Computed values

Within PET-OMat-S (machine-learned potential), rhombohedral NbCo$_3$Si$_4$ (R3) is found to have a unit cell volume (hexagonal axes) of 302.5 Å³ and a number of atoms in the cell of 24. Within r2SCAN, tetragonal K$_2$NbO$_3$F (I4mm) is found to have a unit cell volume of 214.6 Å³ and a number of formula units Z of 2. Within r2SCAN+U+rVV10, triclinic CrMoF$_7$ (P-1) is found to have a unit cell volume (Z = 6) of 669.6 Å³ and a volume per atom of 12.40 Å³. Within PBEsol, Zn2TeSe (P-6m2) is found to have a unit cell volume of 345.3 Å³, a number of formula units Z of 3 and a volume per atom of 28.78 Å³. Within MACE-MPA-0 (machine-learned potential), triclinic MgPb$_3$TeS$_2$Se (P1) is found to have a unit cell volume (16 atoms) of 457.2 Å³. tetragonal MnW$_3$Co$_8$ (P-4m2) was studied in r2SCAN, where its unit cell volume (12 atoms) equals 146.1 Å³ and its volume per atom equals 12.17 Å³. Within PET-OMat-S (machine-learned potential), tetragonal Y$_2$Sc$_3$N$_5$ (I4/mmm) is found to have a unit cell volume (Z = 2) of 258.2 Å³. monoclinic La$_2$Co$_2$O$_5$ (C2/c) was studied in MACE-MPA-0 (machine-learned potential), where its unit cell volume (36 atoms) equals 489.5 Å³. Within MACE-MPA-0 (machine-learned potential), HfTiNbN3 (Imm2) is found to have a unit cell volume (12 atoms) of 129.8 Å³. Within r2SCAN+SOC, Pt8PdAl2 (C2/m) is found to have a unit cell volume (22 atoms) of 327.9 Å³. triclinic Zr$_3$Se$_2$S$_4$ (P-1) was studied in PBE+D3(BJ), where its unit cell volume equals 203.7 Å³, its number of atoms in the cell equals 9 and its volume per atom equals 22.63 Å³. Within PBEsol, tetragonal Cr$_3$Re (P4/mmm) is found to have a unit cell volume of 48.49 Å³, a number of formula units Z of 1 and a volume per atom of 12.12 Å³. hexagonal ThHg$_2$ (P6$_3$/mmc) was studied in PBEsol, where its unit cell volume equals 149.4 Å³ and its number of formula units Z equals 2. tetragonal TiW (P4/mmm) was studied in PBE, where its unit cell volume (2 atoms) equals 32.80 Å³ and its volume per atom equals 16.40 Å³. Heusler Ru$_2$MnSb was studied in r2SCAN, where its unit cell volume (16 atoms) equals 239.5 Å³. orthorhombic TiTaAl$_4$ (Cmcm) was studied in r2SCAN+SOC, where its unit cell volume (24 atoms) equals 378.9 Å³. Within HSE06, orthorhombic Ir$_2$Ru (Immm) is found to have a unit cell volume of 82.31 Å³ and a number of atoms in the cell of 6. AlSb (F-43m) was studied in r2SCAN, where its unit cell volume (8 atoms) equals 235.8 Å³. Within r2SCAN, monoclinic NaLiTiCrSe$_4$ (P2/m) is found to have a unit cell volume of 159.9 Å³ and a number of atoms in the cell of 8. Within r2SCAN, TaMoRu₃Co₃ (#99) is found to have a unit cell volume of 103.6 Å³ and a number of formula units Z of 1. orthorhombic ordered Sn$_{0.25}$Si$_{0.25}$Ge$_{0.5}$ (Pmm2) was studied in GFN1-xTB (tight binding), where its unit cell volume equals 102.2 Å³ and its number of atoms in the cell equals 4. Within r2SCAN+rVV10, Sr2(S2O7)(SO4) (P1) is found to have a unit cell volume (Z = 1) of 228.5 Å³ and a volume per atom of 14.28 Å³. monoclinic Ca$_5$Al$_2$Si$_3$O$_{14}$ (C2/c) was studied in r2SCAN, where its unit cell volume equals 1000 Å³, its number of formula units Z equals 4 and its volume per atom equals 10.42 Å³. tetragonal LuIn$_2$Sn (P4/mmm) was studied in r2SCAN, where its unit cell volume (Z = 1) equals 96.96 Å³. Within r2SCAN, triclinic Mg$_6$Ni (P-1) is found to have a unit cell volume (14 atoms) of 274.4 Å³ and a volume per atom of 19.60 Å³. Within HSE06, orthorhombic PtNiCuRu (Imm2) is found to have a unit cell volume of 205.1 Å³ and a number of atoms in the cell of 16. Within PBEsol, BeAg₂GeTe₄ (#42) is found to have a unit cell volume (32 atoms) of 897.3 Å³. antiperovskite Fe$_3$RhN was studied in r2SCAN, where its unit cell volume equals 56.50 Å³, its number of formula units Z equals 1 and its volume per atom equals 11.30 Å³. orthorhombic LaPtSi$_2$ (Cmcm) was studied in r2SCAN, where its unit cell volume equals 315.1 Å³, its number of formula units Z equals 4 and its volume per atom equals 19.69 Å³. cubic SrCr$_7$O$_{12}$ (Im-3) was studied in PBEsol, where its unit cell volume equals 392.8 Å³, its number of formula units Z equals 2 and its volume per atom equals 9.819 Å³. Within r2SCAN, La5Pb3O (I4/mcm) is found to have a unit cell volume of 1139 Å³ and a number of atoms in the cell of 36. tetragonal hafnia (P4$_2$/nmc) was studied in MACE-MPA-0+D3(BJ) (machine-learned potential), where its unit cell volume (Z = 2) equals 66.14 Å³ and its volume per atom equals 11.02 Å³.